r2SCAN+rVV10 with HSE06 band edges gives the triclinic HfZrO4(001) [baddeleyite (001)]/orthorhombic inverse perovskite Sr3SiO(010) interface a valence band offset (HfZrO4 relative to Sr3SiO) of -4.67 eV and a conduction band offset (HfZrO4 relative to Sr3SiO) of 0.01 eV.
r2SCAN meta-GGA gives a wurtzite GaN(10-10) slab (GaN termination above GaN) a Δz of surface Ga (positive away from the slab center) of -0.27 Å and a Δz of surface N (positive away from the slab center) of -0.03 Å.
r2SCAN meta-GGA predicts that MoAlInO6 (P42nm) has an average second-order on-site IFC of In atoms of 270 N/m, an average second-order on-site IFC of Al atoms of 262 N/m, an average second-order on-site IFC of Mo atoms of 566 N/m and an average second-order on-site IFC of O atoms of 238 N/m.
r2SCAN+U gives CrPtNiO6 (P-31c) a magnetization M of 0.22 μ_B/atom.
r2SCAN meta-GGA gives KHC3O2 (P21/c) a shear modulus of elasticity of 9.8 GPa, an E-modulus of 25.7 GPa, a Poisson's ratio of 0.31, a mass density of 2.01 g/cc, a bulk modulus B of 20.4 GPa and an A^U of 1.6.
HSE06+SOC predicts that ZnSe/Zn0.6875Mg0.3125Se on ZnSe(001) has a conduction band offset (Zn0.6875Mg0.3125Se relative to ZnSe) of 0.035 eV, a valence band offset (ZnSe relative to Zn0.6875Mg0.3125Se) of 0.233 eV, a theoretical bandgap of ZnSe of 2.323 eV and a theoretical bandgap of Zn0.6875Mg0.3125Se of 2.591 eV.
r2SCAN meta-GGA gives Ga2Al2NAs3 (Cm) an E_f of -0.46 eV/atom.
r2SCAN meta-GGA gives MnCo3S4 (P-43m) a bulk elastic modulus of 39 GPa.
r2SCAN meta-GGA gives MoMn4Ru (F-43m) a maximum spin moment within an atomic sphere of 2.83 Bohr magnetons.
r2SCAN meta-GGA predicts that tetragonal As2O5 has a maximum polar-mode LO frequency ω_LO of 956 cm⁻¹.
r2SCAN meta-GGA gives NaP (P212121) a bulk elastic modulus of 30 GPa.
r2SCAN meta-GGA predicts that NiCoCaB2 (I-4m2) has a resistivity–mean free path product along the worst axis of 18.0 ×10⁻¹⁶ Ω m².
MACE-MPA-0 (machine-learned potential) predicts that Nb4Mo (I4/m) has an average volume per atom of 17.6 Å^3/atom.
r2SCAN meta-GGA gives Fe2Ni3Ag (P4/mmm) (remark: doubtful: it relaxed to a cell whose proportions differ from the given one's by over 8%) a near-Fermi-level density of states (DOS, window half-width ≈ 0.2 eV) of 0.665 states/eV per atom, a spin polarization near the Fermi level of -58.33 % and a highest spin moment of any atom of 3.137 Bohr magnetons.
r2SCAN meta-GGA predicts that NpSrO3 (Imma) has a theoretical E_gap of 1.48 eV.
r2SCAN meta-GGA gives ordered Ba0.5Sr0.5Pt4B (P6/mmm) a Sr NQCC (absolute value) of 72.4 MHz, a highest NQR transition frequency for Sr of 12.1 MHz and an asymmetry parameter η of the B EFG tensor of 0.00.
r2SCAN meta-GGA gives ZrNb2Al (P4/mmm) an E_f of -0.20 eV/atom.
r2SCAN meta-GGA predicts that MoV2Nb (Pmma) has an ε_1 at 633 nm of -5.1 and an imaginary part of the relative permittivity at 633 nm of 28.
G0W0@r2SCAN (with r2SCAN's spin-orbit coupling added) gives Bi2Cs2O5 (P1) a theoretical minimum direct band gap (G0W0+SOC) of 3.96 eV and a theoretical ΔE_g (direct minus fundamental, SOC-corrected G0W0) of 0.17 eV.
r2SCAN meta-GGA gives AlGa3N3Sb (Cm) (remark: without LO-TO splitting) a highest-frequency Γ mode without LO–TO splitting of 604 cm⁻¹.
r2SCAN+rVV10 and r2SCAN gives NbOI3 (C2) an elastic stiffness constant C11 of 24.4 GPa, an elastic stiffness constant C12 of 4.8 GPa, an elastic stiffness constant C13 of 5.7 GPa, an elastic stiffness constant C22 of 69.6 GPa, an elastic stiffness constant C23 of 9.9 GPa and an elastic stiffness constant C33 of 37.4 GPa.
r2SCAN meta-GGA gives RhTa2 (I4/mcm) an E_f of -0.33 eV/atom.
r2SCAN meta-GGA gives an In2Zn4Ca3(20-1) slab (C2/m) (a half layer of Ca termination above Zn) a work function Φ of 2.80 eV.
r2SCAN+rVV10 predicts that hexagonal NiSb(10-10)/tetragonal SnO(001) has a minimum interfacial distance of 2.63 Å and an interface dipole of 0.55 eV.